rhombohedral Mo₁₂NbTa (R3̄) by DFT-PBEsol → unit-cell volume (hexagonal axes) 655.3 Å³, number of formula units Z 3, volume per atom 15.60 Å³
orthorhombic Cs₃FH₂ (Immm) by DFT-HSE06 → unit-cell volume (12 atoms) 368.9 Å³